Simulation summary

crystal & symmetry & case & functional & longest center-to-vertex distance in the W coordination polyhedron [Å] & ε$_{zz}$ (z normal to the (001) plane) [%] \\
\hline
B19 WIr & Pmma & (001) in-plane biaxial strain of -0.75% & GGA-PBEsol & 2.793 & 0.496 \\
WMo$_2$ & Fmmm & (001) in-plane biaxial strain of -0.75% & GGA-PBE & 2.755 & 0.663 \\